Computed values

CsCl-type PdLi (Pm-3m); r2SCAN meta-GGA; volume of the unit cell (Z = 1): 25.98 Å³; volume per atom: 12.99 Å³
cubic MnZn12 (Im-3); GGA-PBEsol; cell volume (26 atoms): 374.1 Å³
orthorhombic Ca2SnS4 (Pnma); HSE06 hybrid DFT; unit-cell volume: 756.8 Å³; number of atoms in the cell: 28; volume per atom: 27.03 Å³
orthorhombic CaMgSe2 (Cmcm); HSE06 hybrid DFT; volume of the conventional unit cell (16 atoms): 408.8 Å³; volume per atom: 25.55 Å³
In2TaMoS4 (P-6m2); rev-vdW-DF2; cell volume: 168.1 Å³; number of formula units Z: 1
B1 tantalum carbide; GGA-PBEsol; unit-cell volume (8 atoms): 87.84 Å³
monoclinic Ba4GeTeIBr (P2/m); SG4; unit cell volume: 324.5 Å³; number of atoms in the cell: 8
monoclinic Pb3(PO4)2 (C2/c); r²SCANh; volume of the conventional unit cell (Z = 4): 742.6 Å³
orthorhombic MnFeCoNi5 (Pmm2); MACE-MPA-0 (machine-learned potential); unit cell volume (8 atoms): 90.60 Å³
WPd4 (I4/m); GGA-PBEsol; cell volume V: 145.3 Å³; number of formula units Z: 2; volume per atom: 14.53 Å³
PtBi2 (P-3m1); GGA-PBE; conventional cell volume (Z = 1): 84.95 Å³
Cd5OS4 (I-4); r²SCAN+rVV10; conventional cell volume: 457.6 Å³; number of formula units Z: 2
cubic sodium auride (NaAu) (Fm-3m); HSE06 hybrid DFT; unit cell volume (8 atoms): 219.0 Å³
monoclinic Cd3PbSn2S6 (Pm); PET-MAD-S 1.6 (machine-learned potential); unit cell volume: 277.4 Å³; number of formula units Z: 1
LiRhSe2 (R-3m); rSCAN; unit-cell volume (hexagonal axes, 12 atoms): 219.8 Å³
orthorhombic La2MoO5 (Pnma); r2SCAN meta-GGA; conventional cell volume: 513.0 Å³; number of atoms in the cell: 32